Calculated properties

According to the study of adsorption in HSE06+D4 (starting from r2SCAN's structures), the (0001) surface of Al3 C4 Zr2 [P6_3/mmc] has an O adsorption energy (HSE06+D4) of -1.00 eV.